Simulation summary

* Gd6C3Cl5 (C2/m): r²SCAN magnetic moment 0.0 μB/atom
* MgP2O6 (C2/c, monoclinic): r²SCAN shifted to the HSE06 gap refractive index at long wavelengths 1.57, electronic permittivity 2.48, refractive index at 589 nm 1.58, birefringence at long wavelengths 0.020, birefringence at 589 nm 0.020, Abbe number 89 [measured: MgP2O6 (amorphous): refractive index = 1.4974 (at 546.06 nm, melt-quenched glass)]
* Co21Ge2B6 (Fm-3m), (111) surface: r²SCAN adsorption energy of O by r2SCAN -0.50 eV, adsorption energy of N by r2SCAN -0.43 eV, adsorption energy of N less that of O by r2SCAN 0.064 eV
* Ba4AgBi (C2/c, monoclinic): r²SCAN magnetisation 0.041 T, spin polarisation at Fermi level 11 %